DFT results

Formula & Symmetry & System & Functional & Remark & Magnetic moment [μB/atom] \\
\hline
Ti$_{2}$RuO & Cmcm & - & r²SCAN & - & 0.0 \\
TlFeS$_{2}$ & C2/m & - & r²SCAN & - & 0.0 \\
HoAgTeS & P3m1 & - & r²SCAN+rVV10 & 4f moments left out & 0.0 \\
K$_{3}$NaZn$_{2}$F$_{9}$ & P$\bar{3}$m1 & - & r²SCAN & - & 0.1 \\
BaV2O6 & C2/m & - & r²SCAN+rVV10 & - & 0.0 \\
NiSnF$_{6}$ & R$\bar{3}$ & uniaxial [0001] strain of -3%, laterally clamped & r²SCAN-L & - & 0.2 \\
Cs$_{2}$USeBr$_{5}$ & I4mm & - & r²SCAN+U & - & 0.0 \\
Ti$_{3}$Co$_{2}$Cu & P$\bar{3}$m1 & - & WC & - & 0.2 \\
FeCu$_{2}$ & Fmmm & - & GAM & not the ground state & 0.0 \\
Ba$_{7}$AgBi$_{2}$O$_{2}$ & I4/mmm & - & r²SCAN+rVV10 & - & 0.0 \\
D022 VPd3 & I4/mmm & +4.5% shear strain between [100] and [001] & HSE & doubtful: the cell isn't fully relaxed & 0.5 \\
titanite-type MnSi$_{2}$O$_{5}$ & - & - & r²SCAN+U & - & 0.0 \\